r²SCAN run on (ScxGd1−x)2O3 (x = 0.875) in Ia-3, cubic, randomly mixed alloy finished: mixing energy = 21.0 meV/atom, interaction parameter = 0.481 eV per shared site, net spin moment = 0.00 μB/atom, density = 4.47 g/cm³, volume above Vegard's law = 0.1 %
r²SCAN run on Ti2AlNi4Li5O12 in C2, monoclinic, (13-3) face finished: surface energy = 1.0 J/m2
r²SCAN run on Y2PdCuGa4 in Amm2 finished: wavelength (dip in reflectance) = 390 nm, reflectance (dip in reflectance) = 47 %
HSE run on Ni2TlSbO6 in R3, rhombohedral finished: calculated band gap = 1.9 eV
r²SCAN run on Y3ScIr4 in P4/mmm finished: unscreened plasma energy of free electrons = 5.34 eV, least unscreened plasma energy over polarisations = 4.79 eV, lowest plasmon = 11.65 eV, plasmonic quality −ε1/ε2 at 633 nm = 0.88, sunlight absorbed by an opaque piece = 36 %, daylight through a 10 nm film = 45 %
r²SCAN run on BiSn2Au6 in C2/c, monoclinic finished: electrons per atom (filled shells, Bi 6s) = 1.9, band centre from the Fermi level (filled shells, Bi 6s) = -10.98 eV, electrons per atom (filled shells, Bi 6p) = 3.1, band centre from the Fermi level (filled shells, Bi 6p) = -3.40 eV
r2SCAN+rVV10 run on Bi2MgCaCs2 in P-4m2, tetragonal finished: hole mass (in the ab plane) = 0.90 m_e, hole mass (along c) = 3.4 m_e
optB88-vdW run on Ru2CaGeAs in I4mm, tetragonal finished: formation energy = -0.5 eV/atom